First-principles data

We ran r2SCAN on Na2O2 in P-62m and found that its frequency of the highest phonon mode is 863 1/cm, its first moment of the normalized phonon density of states is 290 1/cm, its first-moment Debye temperature is 557 K, its largest gap in the phonon spectrum is 370 1/cm, its ZPVE is 54.0 meV/atom and its mass-specific isochoric heat capacity at 298 K is 1.07 J/(g K).
We ran r²SCAN with HSE06 band edges on the point defect S_{Zn} in HgZn₂S₃ (mercury zinc sulfide) in Fdd2, no. 43 (site 8a at 0 0 1.0) and found that its E_ZPL (electron capture, initial charge +1) is 1.18 eV, its Franck–Condon shift for electron capture at charge +1 is 0.49 eV, its mean energy of the phonons coupled to electron capture by a center of charge +1 is 20 meV, its lower-bound Huang-Rhys factor for capture of an electron by the defect with charge +1 is 24.2, its classical nonradiative multiphonon (NMP) barrier for electron capture in charge state +1 is 0.25 eV and its emission peak energy for radiative electron capture in charge state +1 is 0.69 eV.
We ran r2SCAN on La12ScAl3 in P4/mmm and found that its ⟨V_Bader⟩(La) is 30.8 Å^3, its ⟨V_Bader⟩(Sc) is 28.1 Å^3 and its ⟨V_Bader⟩(Al) is 36.6 Å^3.
When hole carriers in BaSrCaWO₆ in P1̄, no. 2 is calculated with r²SCAN + spin-orbit coupling (remark: The holes are so heavy that they may hop rather than move in bands, which the calculation assumes), the thermoelectric power at 900 K and a carrier density of 1e+18 cm⁻³ is 899 uV/K, the thermoelectric power at 900 K and a carrier density of 1e+19 cm⁻³ is 701 uV/K, the thermoelectric power at 900 K and a carrier density of 1e+20 cm⁻³ is 502 uV/K and the thermoelectric power at 900 K and a carrier density of 1e+21 cm⁻³ is 304 uV/K.
We ran r²SCAN+rVV10 on Rb₂TmYSe₄ (rubidium thulium yttrium selenide) in P2/m, no. 10 and found that its CBM effective mass is 0.54 m_e.
When BaRhBiO₆ (barium rhodium bismuth oxide) in P312, no. 149 is calculated with r2SCAN, the magnetization M is 0.22 Bohr magnetons per atom.
When MgRhPd₂B (magnesium rhodium palladium boride) in P4/mmm, no. 123 is calculated with r2SCAN, the magnitude of the B quadrupole coupling constant is 0.371 MHz and the maximum boron nuclear quadrupole resonance (NQR) frequency is 0.185 MHz.
We ran rVV10 on a nanosheet of ordered Hf₀.₅Zr₀.₅SSe in Pm, no. 6 (2 layers) and found that its energy of cleavage is 0.40 J m⁻².
When ordered Mg₀.₄Cd₀.₂Zn₀.₄Te in R3m, no. 160 is calculated with HSE06, the enthalpy of formation is -0.77 eV per atom.
We ran r2SCAN on La₃Sc₅O₁₂ (lanthanum scandium oxide) in Ia3̄d, no. 230 and found that its average on-site force constant of La is 186 N/m, its average on-site force constant of Sc is 307 N/m and its average on-site force constant of O is 165 N/m.
When intermetallic U₂OsAl₃ in P6₃/mmc, no. 194 is calculated with r2SCAN, the number of 6d electrons per uranium atom in filled states is 2.9, the U 6d-band center vs. E_F (occupied states) is -2.70 eV, the number of 5f electrons per uranium atom in filled states is 2.9, the U 5f-band center vs. E_F (occupied states) is -0.87 eV, the number of 5d electrons per osmium atom in filled states is 7.0 and the Os 5d-band center vs. E_F (occupied states) is -2.64 eV.
We ran PET-OMat-S (machine-learned potential) on HfZr₂C₂ (hafnium zirconium carbide) in P3m1, no. 156 and found that its min. optical phonon freq. at Γ (imag. as negative) is -30.47 1/cm.
We ran r2SCAN on Ca₂YMgSe₄ (calcium yttrium magnesium selenide) in P2/m, no. 10 and found that its incompressibility is 62 GPa.
We ran r2SCAN on intermetallic Ir₂ZnGa₂ in P4/mbm, no. 127 and found that its N(E_F) with SOC is 0.28 per eV per atom.
When the point defect Mn_{Al}⁰ (site 1 of 3) in intermetallic MnAl₅ in P6₃22, no. 182 (36-atom cell) is calculated with PBEsol, the electronic density of states near the Fermi level (within about 0.4 eV) is 0.408 states/eV per atom, the spin polarisation of the electronic states near the Fermi level is -10.74 %, the net spin magnetisation per cell is 5.558 μ_B and the maximum local spin moment is 2.664 μ_B.
We ran r2SCAN on intermetallic Nb₄MoMn₅ in P4/mmm, no. 123 and found that its number of 4d electrons per niobium atom in filled states is 4.3, its Nb 4d-band center vs. E_F (occupied states) is -2.68 eV, its number of 4d electrons per molybdenum atom in filled states is 5.3, its Mo 4d-band center vs. E_F (occupied states) is -2.63 eV, its number of 3d electrons per manganese atom in filled states is 5.8 and its Mn 3d-band center vs. E_F (occupied states) is -2.13 eV.
When Rb₄OF₂ in Pbam, no. 55 is calculated with r²SCAN+rVV10, the energy offset between the first and second valence bands is 0.00 eV.
When the point defect V_{C}⁰ in dimagnesium tricarbide in C2/m, no. 12 (site 4i at 0.2 0 0.24, C-rich) is calculated with r2SCAN, the formation energy E_f is 2.42 eV.
When V2Pd3 in I4/mmm is calculated with r2SCAN, the electronic density of states near the Fermi level (within about 0.2 eV) is 0.929 states/eV per atom.
We ran PET-MAD, on structures that it relaxed and DFT didn't on the (100) surface of Rh2IrS4 in C2/m (remark: on (100), next to Rh) and found that its H₂ dissociation barrier starting from the gas-phase molecule, with energies and relaxed structures from a machine-learned interatomic potential is 0.28 eV, its MLIP activation barrier E_a for dissociation of adsorbed H₂ at MLIP-optimized geometries is 0.38 eV, its MLIP transition-state energy for H₂ dissociation on MLIP-relaxed structures is 0.28 eV and its co-adsorption energy of neighbouring H₂ fragments from a machine-learning interatomic potential at its own optimised geometries is -0.04 eV.
When intermetallic Ca₂MgPd₂ in Immm, no. 71 is calculated with r2SCAN, the temperature coefficient of resistivity at 300 K is 0.36 % per K, the electrical resistivity at 77 K is 1.3 μΩ-cm, the 8 nm wire resistivity at 300 K along the best of three axes is 18 μΩ-cm, the 300 K current-weighted mean free path of conduction electrons is 21 nm, the Drude scattering time τ at 300 K is 26 fs and the Wiedemann–Franz estimate of κ_e at T = 300 K is 100 W/m·K.
When interstitial H in Sr3Ga3SbSi2O14 in P321 (in the growth that favours it most) is calculated with r²SCAN with HSE06 band edges, the E_form (E_F at midgap) is 0.44 eV.
We ran r2SCAN on La3YNi8 in R3m and found that its ε_2^inter(0.5 eV) is 59, its ε_2^inter(0.75 eV) is 70, its ε_2^inter(1 eV) is 61, its ε_2^inter(1.25 eV) is 45, its ε_2^inter(1.5 eV) is 29 and its ε_2^inter(2 eV) is 24.
We ran r²SCAN+rVV10 on C₇H₅ClO₂Ru in P2₁/c, no. 14 and found that its Ru-site V_zz is 11.5 ×10²¹ V/m², its EFG asymmetry parameter η at the Ru site is 0.74, its magnitude of the Ru quadrupole coupling constant is 128 MHz, its maximum ruthenium nuclear quadrupole resonance (NQR) frequency is 35.5 MHz, its Cl-site V_zz is 20.9 ×10²¹ V/m² and its EFG asymmetry parameter η at the Cl site is 0.04.
We ran MACE-MPA-0 (machine-learned potential) on ordered Ba₀.₂₅Sr₀.₂₅Ca₀.₅S₂ in P2, no. 3 and found that its modulus of rigidity (Hill average) is 12.66 GPa, its E_Hill is 34.41 GPa, its Γ-point frequency of the computational cell's topmost phonon branch is 466.0 1/cm, its ΔE_mix vs. P2/c SrCaS₄ and P2/c BaCaS₄ is 4.706 meV/atom, its VRH Poisson's ratio is 0.359 and its longitudinal wave velocity of the polycrystalline aggregate is 4.384 km/s.
We ran r2SCAN on tetragonal pentamolybdenum trisilicide in I4/mcm, no. 140 (at 600 K) and found that its frequency ω at which the normalized cumulative κ_L reaches 50% is 86 1/cm and its frequency ω at which the normalized cumulative κ_L reaches 90% is 217 1/cm.
When Hg3BiI3 in Pm is calculated with HSE12 (remark: doubtful: the gap is so narrow that the bands may be inverted), the hole conductivity effective mass (directional harmonic mean) is 0.047 m_e.
We ran r2SCAN on Li2CdGeO4 in I-42m and found that its calculated density is 4.79 g/cm³, its decomposition energy (negative if stable) is 12 meV/atom and its cohesive energy is 4.36 eV per atom.
When a (0001)-oriented surface of Ni₃Tl₂S₂ (nickel thallium sulfide) in R3̄m, no. 166 (half a layer of Tl termination above S) is calculated with r2SCAN, the vertical relaxation of surface thallium (negative towards the centre of the slab) is 0.22 angstrom.
When K₃GdV₂O₈ (potassium gadolinium vanadium oxide) in P2₁/m, no. 11 is calculated with r2SCAN, the Gd magnetic moment is 6.86 μ_B.
We ran r2SCAN on intermetallic Hf₆RuBi₂ in P6̄2m, no. 189 and found that its magnitude of the Bi quadrupole coupling constant is 60.6 MHz and its maximum bismuth nuclear quadrupole resonance (NQR) frequency is 10.1 MHz.
When Y₄BiSb₃ (yttrium bismuth antimonide) in Pm3̄m, no. 221 is calculated with r²SCAN+rVV10, the shear modulus of elasticity is 40.2 GPa, the Young's modulus (Y) is 99.7 GPa, the Poisson's coefficient ν is 0.24, the calculated density is 6.44 g/cm³, the K is 64.4 GPa and the universal anisotropy is 1.1.